First-principles data

Q: What does r2SCAN+rVV10 give for Na2MnGe2Se6 (No. 140)?
A: The principal EFG component Vzz at the Na site is 0.94 ×10²¹ V/m², the asymmetry parameter of the electric field gradient at Na is 0.00, the magnitude of the Na quadrupole coupling constant is 2.37 MHz, the highest-frequency Na NQR line is 1.18 MHz, the principal EFG component Vzz at the Mn site is -2.01 ×10²¹ V/m² and the asymmetry parameter of the electric field gradient at Mn is 0.00.

Q: What does r2SCAN+rVV10 shifted to the HSE06 gap give for AsCl11 (P-1)?
A: The refractive index at 27° from [001] at a wavelength of 589 nm is 1.83, the n(589 nm) at 53° from the b axis is 2.29 and the 589 nm refractive index along an indicatrix axis inclined at 44° to a is 2.84.

Task: estimate the r2SCAN meta-GGA result for a neutral Zn-on-Co antisite (site 2 of 3) in Y4Co3Zn (No. 25) (32-atom simulation cell) (remark: doubtful: the result may have an error that comes from the set-up or the analysis).
Answer: average outward relaxation of the first-neighbor shell around the defect 0.016 angstrom

Task: estimate the r2SCAN+rVV10 result for La2SnSb (Cmcm).
Answer: lanthanum 5d occupation number per atom 2.1, lanthanum 4f occupation number per atom 0.1, occupied La 4f band centre relative to EF -1.55 eV, tin 5s occupation number per atom 1.4, occupied Sn 5s band centre relative to EF -7.16 eV and tin 5p occupation number per atom 2.8

Task: estimate the r2SCAN meta-GGA result for Sr4GaSn3 (No. 25).
Answer: rms Fermi velocity 4.52 10⁵ m/s, ωp,a 1.85 eV, b-axis plasma energy ħω_p 3.06 eV and plasma frequency ωp along c 0.54 eV

Task: estimate the GGA-PBEsol result for BaCrS2 (No. 129) (-3% (001) biaxial strain).
Answer: calculated bandgap energy 0.0 eV

Q: What does r2SCAN meta-GGA give for Co2Zn2Ga (P4/mbm)?
A: The max. atomic-sphere spin moment ms is 1.35 μ_B and the stabilization energy of the best altermagnetic state over the best competing magnetic state is -102 meV per magnetic atom.

Q: What does HSE06 hybrid DFT give for a Nb substitutional on Lu (site 2 of 2) in X1-Lu2SiO5 (sublattice concentration 1/8)?
A: The ΔE_sub is 4.5 eV.

Task: estimate the r2SCAN meta-GGA result for CoPtBe2 (No. 225).
Answer: reflectance at a wavelength of 450 nm 54 %, reflectance at a wavelength of 550 nm 60 %, reflectance at a wavelength of 633 nm 59 % and reflectance at a wavelength of 650 nm 58 %

Q: What does r2SCAN meta-GGA give for BaSrIrO4 (No. 107)?
A: The average spin moment per Ir atom including induced moments is 0.93 μ_B.

Q: What does r2SCAN meta-GGA give for NiPd2Zn3 (100) (No. 123) (outermost layer 3 Zn, subsurface NiPd2)?
A: The electron work function is 3.4 eV.

Q: What does r2SCAN+rVV10 give for C14H24N6O12S2Zn (P-1)?
A: The ΔEf is -0.6 eV per atom.